Calculated properties

We ran r²SCAN on Zn7Ga3 in C2/m and found that its mean Bader charge (Zn) is 0.03 e and its mean Bader charge (Ga) is -0.07 e.
We ran r²SCAN on NiRh4Pt3 in I4/mmm and found that its mean Bader charge (Ni) is 0.39 e, its mean Bader charge (Rh) is 0.10 e and its mean Bader charge (Pt) is -0.27 e.
We ran r²SCAN on BaSrPt4Sn2 in P-6m2 and found that its mean Bader charge (Ba) is 1.35 e, its mean Bader charge (Sr) is 1.46 e, its mean Bader charge (Pt) is -0.99 e and its mean Bader charge (Sn) is 0.58 e.
When C13H9N3O6S4 in P-1 is calculated with r²SCAN+rVV10, the mean Bader charge (C) is -0.03 e, the mean Bader charge (H) is 0.13 e, the mean Bader charge (O) is -0.49 e, the mean Bader charge (N) is 0.36 e and the mean Bader charge (S) is 0.27 e.